1. RbPt₄Sn₁₂ in Im-3, #204, temperature: 300: PET-MAD, anharmonic (SCPH), at 300 K, on a structure that the potential relaxed and DFT didn't volume at 300 K from SCPH with a machine-learned potential 25.52 Å3/atom, lattice vibrational entropy at T = 300 K (SCPH, ML force field) 745 J/(mol K)
2. InAlSb₂ in P3m1, #156: PBEsol lowest zone-center optical phonon frequency (negative if imaginary) 36.81 cm⁻¹, average linear CTE at 300 K 3.931 ×10⁻⁶ K⁻¹, CTE perpendicular to c at 300 K 3.567 ×10⁻⁶ K⁻¹, linear thermal expansion coefficient parallel to the c axis at 300 K 4.659 ×10⁻⁶ K⁻¹, macroscopic Grüneisen parameter at 300 K 0.458, heat capacity Cp at 300 K 94.32 J/(mol K)
3. Rh₃NiGa₂ in P-3m1, #164: PBEsol+DMFT Sommerfeld coefficient γ 25.650 mJ/(mol K²)
4. CaNi₂Zn₄ in I4/mmm, #139: r2SCAN ΔE_hull 94 meV/atom, E_coh 2.67 eV per atom, D(EF) 0.54 per eV per atom, bare Sommerfeld coefficient 8.89 mJ/(mol K²), density 6.86 g/cm³
5. Ni₅B₃ in Cmcm, #63: PET-MAD, harmonic, at constant volume, on a structure that the potential relaxed and DFT didn't MLIP harmonic CV(298 K) 159.2 J/(mol K)
6. Sc3PdAl12 in P4/mmm: r2SCAN ΔE_hull 50 meV/atom, E_coh 4.15 eV per atom, D(EF) 0.28 per eV per atom, bare Sommerfeld coefficient 10.4 mJ/(mol K²), density 3.54 g/cm³
7. Ru₃CuAl₄ in Pmmm, #47: PBEsol+DMFT Sommerfeld coefficient γ 4.544 mJ/(mol K²)
8. VMoPt₄ in P4/mmm, #123: r2SCAN ΔE_hull 26 meV/atom, E_coh 5.98 eV per atom, D(EF) 0.63 per eV per atom, bare Sommerfeld coefficient 8.88 mJ/(mol K²), density 17.2 g/cm³, heat of formation with spin-orbit effects included -0.457 eV per atom
9. melt-quenched amorphous (HfO₂)₀.₅₄(SiO₂)₀.₄₀₂(Al₂O₃)₀.₀₅₈: r2SCAN+rVV10 (remark: a learned potential made the glass) S_vib(300 K) 2.10 k_B per atom, ZPVE 83.7 meV/atom
10. NiPdIn₂ in Fm-3m, #225: r2SCAN ΔE_hull 93 meV/atom, E_coh 3.70 eV per atom, D(EF) 0.37 per eV per atom, bare Sommerfeld coefficient 3.48 mJ/(mol K²), density 10.01 g/cm³
11. ScRuCuIn in Pmmm, #47: r2SCAN ΔE_hull 67 meV/atom, E_coh 4.48 eV per atom, D(EF) 0.53 per eV per atom, bare Sommerfeld coefficient 4.96 mJ/(mol K²), density 8.27 g/cm³
12. Al2CO in R-3m: r2SCAN constant-volume heat capacity (Cv, 50 K) 2.0 J/(mol K), constant-volume heat capacity (Cv, 100 K) 15.2 J/(mol K), constant-volume heat capacity (Cv, 200 K) 46.0 J/(mol K), constant-volume heat capacity (Cv, 298 K) 65.6 J/(mol K), constant-volume heat capacity (Cv, 600 K) 88.4 J/(mol K), constant-volume heat capacity (Cv, 1000 K) 95.2 J/(mol K)